We ran DFT (r2SCAN) on hexagonal Hf4AlPC2 (space group P-6m2) and found that its D(E) averaged from about 0.2 eV below to about 0.2 eV above EF is 0.360 states/eV per atom.